Simulation summary

At the r2SCAN meta-GGA level, ZnBe3Te4 (P-43m) shows a heat capacity at constant volume (50 K) of 56.8 J/(mol K), a heat capacity at constant volume (100 K) of 103.2 J/(mol K), a heat capacity at constant volume (200 K) of 152.0 J/(mol K), a heat capacity at constant volume (298 K) of 173.6 J/(mol K), a heat capacity at constant volume (600 K) of 192.0 J/(mol K) and a heat capacity at constant volume (1000 K) of 196.8 J/(mol K).

At the r2SCAN meta-GGA level, ordered Ba0.5Sr0.5TiN2 (P4mm) shows a heat capacity at constant volume (50 K) of 15.2 J/(mol K), a heat capacity at constant volume (100 K) of 36.0 J/(mol K), a heat capacity at constant volume (200 K) of 63.6 J/(mol K), a heat capacity at constant volume (298 K) of 78.0 J/(mol K), a heat capacity at constant volume (600 K) of 92.8 J/(mol K) and a heat capacity at constant volume (1000 K) of 97.2 J/(mol K).

At the r2SCAN+U level, CaMoSiO5 (C2/c) shows a heat capacity at constant volume (50 K) of 19.2 J/(mol K), a heat capacity at constant volume (100 K) of 56.0 J/(mol K), a heat capacity at constant volume (200 K) of 110.4 J/(mol K), a heat capacity at constant volume (298 K) of 141.6 J/(mol K), a heat capacity at constant volume (600 K) of 179.2 J/(mol K) and a heat capacity at constant volume (1000 K) of 192.0 J/(mol K).

According to r2SCAN+U+rVV10, cesium nickel bromide (CsNiBr3) (P6_3/mmc) has a heat capacity at constant volume (50 K) of 65.5 J/(mol K), a heat capacity at constant volume (100 K) of 101.0 J/(mol K), a heat capacity at constant volume (200 K) of 118.0 J/(mol K), a heat capacity at constant volume (298 K) of 121.5 J/(mol K), a heat capacity at constant volume (600 K) of 124.0 J/(mol K) and a heat capacity at constant volume (1000 K) of 124.5 J/(mol K).

According to r2SCAN+rVV10, SrThP2S8 (P4_2/mbc) has a heat capacity at constant volume (50 K) of 73 J/(mol K), a heat capacity at constant volume (100 K) of 149 J/(mol K), a heat capacity at constant volume (200 K) of 226 J/(mol K), a heat capacity at constant volume (298 K) of 258 J/(mol K), a heat capacity at constant volume (600 K) of 287 J/(mol K) and a heat capacity at constant volume (1000 K) of 295 J/(mol K).

At the r2SCAN meta-GGA level, ZnMnGa4S8 (P-4) shows a heat capacity at constant volume (50 K) of 77 J/(mol K), a heat capacity at constant volume (100 K) of 171 J/(mol K), a heat capacity at constant volume (200 K) of 274 J/(mol K), a heat capacity at constant volume (298 K) of 311 J/(mol K), a heat capacity at constant volume (600 K) of 339 J/(mol K) and a heat capacity at constant volume (1000 K) of 346 J/(mol K).

According to r2SCAN meta-GGA, CrVO4-type thallium(III) phosphate (TlPO4) has a heat capacity at constant volume (50 K) of 23.4 J/(mol K), a heat capacity at constant volume (100 K) of 49.2 J/(mol K), a heat capacity at constant volume (200 K) of 82.2 J/(mol K), a heat capacity at constant volume (298 K) of 102.6 J/(mol K), a heat capacity at constant volume (600 K) of 131.4 J/(mol K) and a heat capacity at constant volume (1000 K) of 142.2 J/(mol K).

According to r2SCAN meta-GGA, MgSiTeO6 (P-31c) has a heat capacity at constant volume (50 K) of 9.9 J/(mol K), a heat capacity at constant volume (100 K) of 39.6 J/(mol K), a heat capacity at constant volume (200 K) of 103.5 J/(mol K), a heat capacity at constant volume (298 K) of 147.6 J/(mol K), a heat capacity at constant volume (600 K) of 198.9 J/(mol K) and a heat capacity at constant volume (1000 K) of 215.1 J/(mol K).

According to r2SCAN meta-GGA, tricalcium tungstate (Ca3WO6) (R-3) has a heat capacity at constant volume (50 K) of 23 J/(mol K), a heat capacity at constant volume (100 K) of 76 J/(mol K), a heat capacity at constant volume (200 K) of 155 J/(mol K), a heat capacity at constant volume (298 K) of 194 J/(mol K), a heat capacity at constant volume (600 K) of 233 J/(mol K) and a heat capacity at constant volume (1000 K) of 243 J/(mol K).

At the r2SCAN meta-GGA level, tellurium trioxide (TeO3) (P6_322) shows a heat capacity at constant volume (50 K) of 5.6 J/(mol K), a heat capacity at constant volume (100 K) of 22.4 J/(mol K), a heat capacity at constant volume (200 K) of 52.8 J/(mol K), a heat capacity at constant volume (298 K) of 70.8 J/(mol K), a heat capacity at constant volume (600 K) of 90.4 J/(mol K) and a heat capacity at constant volume (1000 K) of 96.4 J/(mol K).

According to r2SCAN+rVV10, CaGeSe2 (Pmn21) has a heat capacity at constant volume (50 K) of 39.6 J/(mol K), a heat capacity at constant volume (100 K) of 73.2 J/(mol K), a heat capacity at constant volume (200 K) of 91.6 J/(mol K), a heat capacity at constant volume (298 K) of 96.0 J/(mol K), a heat capacity at constant volume (600 K) of 98.8 J/(mol K) and a heat capacity at constant volume (1000 K) of 99.6 J/(mol K).

At the r2SCAN meta-GGA level, magnesium hafnate (MgHfO3) (R3c) shows a heat capacity at constant volume (50 K) of 11.0 J/(mol K), a heat capacity at constant volume (100 K) of 33.0 J/(mol K), a heat capacity at constant volume (200 K) of 73.5 J/(mol K), a heat capacity at constant volume (298 K) of 94.5 J/(mol K), a heat capacity at constant volume (600 K) of 115.5 J/(mol K) and a heat capacity at constant volume (1000 K) of 121.5 J/(mol K).

At the r2SCAN meta-GGA level, half-Heusler HfRhSb shows a heat capacity at constant volume (50 K) of 21.9 J/(mol K), a heat capacity at constant volume (100 K) of 50.7 J/(mol K), a heat capacity at constant volume (200 K) of 67.2 J/(mol K), a heat capacity at constant volume (298 K) of 71.4 J/(mol K), a heat capacity at constant volume (600 K) of 73.8 J/(mol K) and a heat capacity at constant volume (1000 K) of 74.4 J/(mol K).

At the r2SCAN meta-GGA level, GaTi4N3 (P6_3/mmc) shows a heat capacity at constant volume (50 K) of 13.6 J/(mol K), a heat capacity at constant volume (100 K) of 52.8 J/(mol K), a heat capacity at constant volume (200 K) of 116.8 J/(mol K), a heat capacity at constant volume (298 K) of 151.2 J/(mol K), a heat capacity at constant volume (600 K) of 184.8 J/(mol K) and a heat capacity at constant volume (1000 K) of 194.4 J/(mol K).

According to r2SCAN meta-GGA, Sm3NiAlS7 (P6_3) has a heat capacity at constant volume (50 K) of 70 J/(mol K), a heat capacity at constant volume (100 K) of 161 J/(mol K), a heat capacity at constant volume (200 K) of 244 J/(mol K), a heat capacity at constant volume (298 K) of 271 J/(mol K), a heat capacity at constant volume (600 K) of 292 J/(mol K) and a heat capacity at constant volume (1000 K) of 296 J/(mol K).

At the r2SCAN+U level, GaCrTeO6 (P4_2nm) shows a heat capacity at constant volume (50 K) of 11.7 J/(mol K), a heat capacity at constant volume (100 K) of 49.5 J/(mol K), a heat capacity at constant volume (200 K) of 117.0 J/(mol K), a heat capacity at constant volume (298 K) of 158.4 J/(mol K), a heat capacity at constant volume (600 K) of 203.4 J/(mol K) and a heat capacity at constant volume (1000 K) of 216.0 J/(mol K).